First-principles data

formula	symmetry	method	result
trigonal Si6Ge5C	P31m	HSE	unit cell volume (12 atoms) 227.2 Å³
tetragonal V2Ru4GaAs	P4/mmm	r²SCAN	unit cell volume (Z = 1) 107.6 Å³
rhombohedral In3Ga3Al2As8	R3m	r²SCAN	unit cell volume (hexagonal axes) 1194 Å³; number of atoms in the cell 48
MgTiNi2Bi2	I-42d	HSE	unit cell volume (Z = 4) 449.6 Å³